{"compound": "CsKTe", "space_group": "P4/nmm, no. 129", "method": "PBEsol", "cell volume (6 atoms) [Å³]": 272.2, "volume per atom [Å³]": 45.37}
{"compound": "MgPtIn", "space_group": "P-62m, no. 189", "method": "r2SCAN", "cell volume (Z = 3) [Å³]": 171.8}
{"compound": "SrZn", "space_group": "Pnma, no. 62", "method": "PBEsol", "cell volume (8 atoms) [Å³]": 241.0, "volume per atom [Å³]": 30.13}
{"compound": "CaSmAlTiO6", "space_group": "Pc", "method": "r2SCAN", "cell volume [Å³]": 216.2, "number of atoms in the cell": 20, "volume per atom [Å³]": 10.81}
{"compound": "Mo3Ni", "space_group": "Pm-3m", "method": "PBE", "cell volume (Z = 1) [Å³]": 58.41}
{"compound": "CuGaS2", "space_group": "R3m", "method": "MACE-MPA-0 (machine-learned potential)", "cell volume (hexagonal axes) [Å³]": 212.5, "number of formula units Z": 3}
{"compound": "YNiAl2", "space_group": "Cmcm, no. 63", "method": "PBE0", "cell volume (Z = 4) [Å³]": 282.4}
{"compound": "Zr2TiS3Se3", "space_group": "R3, no. 146", "method": "r²SCAN+rVV10", "cell volume (hexagonal axes, Z = 3) [Å³]": 622.8}
{"compound": "RbLi2F3", "space_group": "Cmcm, no. 63", "method": "r2SCAN", "cell volume (24 atoms) [Å³]": 347.0, "volume per atom [Å³]": 14.46}
{"compound": "Tl4MnS3", "space_group": "P3m1, no. 156", "method": "r2SCAN", "cell volume [Å³]": 227.1, "number of atoms in the cell": 8}
{"compound": "TlAlSi2As4", "space_group": "C2/m, no. 12", "method": "r²SCAN+rVV10", "cell volume (Z = 4) [Å³]": 833.0}
{"compound": "Sr23Hf4VO32", "space_group": "Cmmm, no. 65", "method": "r²SCAN0", "cell volume (120 atoms) [Å³]": 2026}
{"compound": "Li2AgAsSeS3", "space_group": "Cm, no. 8", "method": "MACE-MPA-0 (machine-learned potential)", "cell volume [Å³]": 360.1, "number of formula units Z": 2}
{"compound": "K4CdAs2", "space_group": "R-3m, no. 166", "method": "r2SCAN", "cell volume (hexagonal axes, 21 atoms) [Å³]": 807.2}
{"compound": "h-TiAl2", "method": "optB88-vdW", "cell volume (12 atoms) [Å³]": 191.6}
{"compound": "Ni2AgSn", "space_group": "Fm-3m, no. 225", "method": "PBE", "cell volume [Å³]": 240.8, "number of formula units Z": 4, "volume per atom [Å³]": 15.05}
{"compound": "HgZnSn2Sb4", "space_group": "I-4, no. 82", "method": "r2SCAN", "cell volume [Å³]": 531.3, "number of formula units Z": 2, "volume per atom [Å³]": 33.20}
{"compound": "SnSi3", "space_group": "Imm2, no. 44", "method": "vdW-DF3-opt1", "cell volume [Å³]": 374.9, "number of formula units Z": 4}
{"compound": "InAl2N3", "space_group": "Cmc2_1, no. 36", "method": "r2SCAN", "cell volume (24 atoms) [Å³]": 284.7}
{"compound": "VMo3P4", "space_group": "Pmm2, no. 25", "method": "PBE", "cell volume [Å³]": 114.3, "number of atoms in the cell": 8}
{"compound": "CaTiIrAl", "space_group": "F-43m, no. 216", "method": "PBEsol", "cell volume (Z = 4) [Å³]": 264.4}
{"compound": "RuGa3", "space_group": "P4_2/mnm, no. 136", "method": "vdW-DF-cx", "cell volume (16 atoms) [Å³]": 284.8}
{"compound": "Ba2VO4", "space_group": "I4/mmm, no. 139", "method": "HSE03", "cell volume [Å³]": 210.9, "number of atoms in the cell": 14, "volume per atom [Å³]": 15.06}
{"compound": "Li3Ag4Au4", "space_group": "Cm", "method": "r2SCAN", "cell volume (Z = 2) [Å³]": 362.6, "volume per atom [Å³]": 16.48}